Calculated properties

According to r²SCAN+rVV10, Cs3Am2Cl8 in P-1 has a spin polarization of the current of 100 %.

According to r²SCAN+U, trivanadium heptoxide in I4/mmm has a spin polarization of the current of 100 %.

At the r²SCAN+U level, Ba4La4Cu4O9(BO3)3 in Pmm2 shows a spin polarization of the current of 23 %.

According to r2SCAN, CaTi4S8 in C2/m has a spin polarization of the current of 2 %.

At the r2SCAN level, Cs2Pa3OsO12 in R-3m shows a spin polarization of the current of 100 %.